{"compound": "PuSbTe", "space_group": "P4/nmm", "method": "r2SCAN+rVV10", "cell volume V [Å³]": 172.1, "number of formula units Z": 2}
{"compound": "clausthalite (lead monoselenide)", "method": "LDA", "cell volume (8 atoms) [Å³]": 220.5}
{"compound": "Ir3Ag2Cu", "space_group": "P3m1", "method": "PET-OMat-S (machine-learned potential)", "conventional cell volume [Å³]": 181.2, "number of formula units Z": 2}
{"compound": "Sc3PbO", "space_group": "Pm-3m", "method": "PBE", "conventional cell volume [Å³]": 90.40, "number of formula units Z": 1}
{"compound": "Cs3TaO8", "space_group": "I-42m", "method": "PBEsol", "unit-cell volume [Å³]": 442.5, "number of formula units Z": 2, "volume per atom [Å³]": 18.44}
{"compound": "KYNiO3", "space_group": "Imm2", "method": "MACE-MPA-0 (machine-learned potential)", "unit cell volume [Å³]": 167.1, "number of formula units Z": 2, "volume per atom [Å³]": 13.93}
{"compound": "Sn2PbZrO6", "space_group": "Fm-3m", "method": "PBEsol", "volume of the unit cell (40 atoms) [Å³]": 579.4}
{"compound": "PbSn4O9", "space_group": "C2", "method": "PBEsol", "volume of the unit cell [Å³]": 435.8, "number of formula units Z": 2}